Simulation summary

1. Ge2MoO6 [No. 15]: r2SCAN+U cell volume 475.9 Å³, number of atoms in the cell 36, volume per atom 13.22 Å³
2. L12-ordered Pt3Cu: r2SCAN cell volume 57.68 Å³, number of atoms in the cell 4, volume per atom 14.42 Å³
3. ZrTi5BSb2 [No. 38]: PBEsol cell volume (Z = 2) 303.9 Å³, volume per atom 16.89 Å³
4. Cu3SbTe2S2 [No. 35]: HSE06 cell volume 377.6 Å³, number of formula units Z 2
5. Ca3TiAl2O9 [No. 164]: r2SCAN cell volume 159.8 Å³, number of formula units Z 1
6. Li2BaGeS4 [No. 121]: vdW-DF-cx cell volume 352.6 Å³, number of atoms in the cell 16
7. NaSr2InI5Br [P1]: MACE-MPA-0 (machine-learned potential) cell volume 451.2 Å³, number of atoms in the cell 10
8. VW2MoSi8 [No. 10]: PBE cell volume 162.1 Å³, number of formula units Z 1
9. TiV3In2C2 [No. 156]: MS0 cell volume (Z = 1) 108.3 Å³
10. La5Zn2In5 [No. 12]: r2SCAN cell volume (24 atoms) 679.7 Å³
11. Mg2Cu [P4/mmm]: WC cell volume 59.00 Å³, number of formula units Z 1
12. Pt7Ge3Si [No. 187]: r2SCAN+D3(BJ)-ATM cell volume 175.4 Å³, number of atoms in the cell 11, volume per atom 15.94 Å³
13. K2NaInBi2 [No. 72]: r2SCAN+rVV10 cell volume (24 atoms) 852.0 Å³, volume per atom 35.50 Å³
14. HfZrSiGeO8 [I-4]: PBE cell volume 249.0 Å³, number of formula units Z 2, volume per atom 10.37 Å³
15. PbSiO4 [No. 141]: r2SCAN+rVV10 cell volume (24 atoms) 277.2 Å³, volume per atom 11.55 Å³
16. α-silicon nitride: GFN1-xTB (tight binding) cell volume 320.0 Å³, number of atoms in the cell 28
17. Ca2HfGeO6 [No. 87]: MACE-MPA-0 (machine-learned potential) cell volume (20 atoms) 238.5 Å³, volume per atom 11.93 Å³
18. zinc silicate [No. 139]: SevenNet-l3i5 (machine-learned potential) cell volume 133.2 Å³, number of formula units Z 2, volume per atom 9.511 Å³
19. ZrNiIr [No. 74]: r2SCAN cell volume (Z = 4) 182.9 Å³
20. CaPbRu2O6 [No. 121]: LDA (remark: doubtful) cell volume 229.4 Å³, number of atoms in the cell 20
21. Cu4ZnAl5 [No. 164]: r2SCAN cell volume 144.5 Å³, number of atoms in the cell 10
22. La11Mg9Co4 [No. 65]: r2SCAN cell volume (Z = 2) 1362 Å³
23. Na2BeBr4 [No. 62]: r2SCAN+rVV10 cell volume (Z = 4) 757.4 Å³
24. B19 VPt [No. 51]: r2SCAN cell volume (4 atoms) 56.06 Å³, volume per atom 14.02 Å³
25. Al2Si2Se7 [C2]: r2SCAN cell volume 570.2 Å³, number of formula units Z 2
26. Ti3CuAg2S8 [No. 166]: HISS+SOC cell volume (hexagonal axes) 814.2 Å³, number of atoms in the cell 42
27. iron monosilicide [No. 221]: vdW-DF3-opt2 cell volume (2 atoms) 20.54 Å³, volume per atom 10.27 Å³
28. titania [No. 10]: r2SCAN cell volume 460.4 Å³, number of atoms in the cell 36
29. LuScAl2O6 [No. 31]: r2SCAN cell volume 192.2 Å³, number of formula units Z 2, volume per atom 9.610 Å³
30. CdB4N4 [No. 187]: r2SCAN cell volume (Z = 3) 314.6 Å³, volume per atom 11.65 Å³
31. Ge2Si5C [No. 82]: PET-MAD-S 1.6 (machine-learned potential) cell volume (16 atoms) 281.5 Å³
32. Y2Al2GeSi [Amm2]: PET-OMAD-S (machine-learned potential) cell volume 233.6 Å³, number of atoms in the cell 12